Simulation summary

Task: estimate the DFT (r2SCAN) result for Mn₂CuAl in P4mm.
Answer: imaginary dielectric function ε_2 (interband only) at 0.5 eV 60, imaginary dielectric function ε_2 (interband only) at 0.75 eV 52, imaginary dielectric function ε_2 (interband only) at 1 eV 42, imaginary dielectric function ε_2 (interband only) at 1.25 eV 28, imaginary dielectric function ε_2 (interband only) at 1.5 eV 20 and imaginary dielectric function ε_2 (interband only) at 2 eV 18

Q: What does r²SCAN+rVV10 with HSE06 band edges give for the Li_Be defect in Cu₂BeSiTe₄ in I-42m (in the growth environment that most promotes this defect)?
A: The charge-state 0 formation energy (E_F at the VB maximum) is 0.30 eV and the charge-state -1 formation energy (E_F at the VB maximum) is 0.33 eV.

Q: What does DFT (r2SCAN) give for La₃Mg₇Ga₄ in C2/m?
A: The 5d-projected local density of states at the Fermi level per eV per lanthanum atom is 0.85, the 4f-projected local density of states at the Fermi level per eV per lanthanum atom is 0.075, the 4s-projected local density of states at the Fermi level per eV per gallium atom is 0.024 and the 4p-projected local density of states at the Fermi level per eV per gallium atom is 0.42.

Q: What does r²SCAN+rVV10 give for CsPbYI6 in P312?
A: The energy above the hull (EAH) is 45 meV per atom, the cohesive energy per atom is 3.22 eV/atom, the mass density is 4.39 g/cm^3 and the SOC-corrected formation energy is -1.299 eV/atom.

Q: What does hybrid DFT (HSE06) give for the N_C defect (next to 3 Mo and 1 Si) in MoSi₂C₃ in P6₃mc (on 1 of 24 sublattice sites) (remark: doubtful: it includes the strain energy of another functional's geometry)?
A: The substitution energy E_sub is -1.31 eV.

Task: estimate the r²SCANh result for Sc17Ir6AsO36 in P1.
Answer: volume per atom 11.7 Å³/atom

Q: What does Stillinger-Weber (force field) give for Cd₂Zn₃Se₃Te₂ in R3m?
A: The elastic tensor component C44 is 23.25 GPa, the Poisson's ratio (Voigt–Reuss–Hill average) is 0.307, the longitudinal sound velocity v_l (polycrystalline) is 4.100 km s⁻¹, the aggregate shear-wave velocity V_S is 2.162 km s⁻¹ and the θ_D^el is 240.4 K.

Task: estimate the DFT (r2SCAN) result for a (112) slab of YbIrIn₅ in P4/mmm (outermost layer 2 In, subsurface YbIrIn).
Answer: electron work function 4.12 eV

Q: What does DFT (r2SCAN) give for Fe₂Ga in P-62m?
A: The nearest-neighbour Fe–Ga distance is 2.48 Å and the smallest iron–iron separation d_min is 2.55 Å.

Task: estimate the r²SCAN+rVV10 result for ScInS₃ in Cmc2₁ (for T = 600 K).
Answer: third-order force as a percentage of the second-order force for classical thermal displacements 28, percentage contribution of four-phonon processes to the scattering of heat-carrying phonons 19 and percentage contribution of tunneling to thermal conductivity 8

Task: estimate the DFT (r2SCAN) result for Cu2MgSiSeS3 in Cm (at 300 K).
Answer: intragranular κ_lat along the a axis (grain size 100 nm) 2.4 W/m·K, single-grain lattice thermal conductivity κ_l (b axis, 100 nm grain) 2.9 W/m·K and intragranular κ_lat along the c axis (grain size 100 nm) 2.3 W/m·K

Q: What does DFT (r2SCAN) give for MgAuAs in F-43m?
A: The intraband plasma frequency is 2.93 eV, the root-mean-square Fermi velocity is 7.54 ×10⁵ m/s and the electrical resistivity times electron MFP is 43.9 ×10⁻¹⁶ Ω m².